Tl3PrDy2Te6 (C2/m) | r2SCAN+rVV10 | formation energy per atom: -1.24 eV/atom